Simulation summary

r²SCAN run on La5Sn3O [I4/mcm, tetragonal] finished: conventional cell volume (Z = 4) = 1110 Å³, volume per atom = 30.84 Å³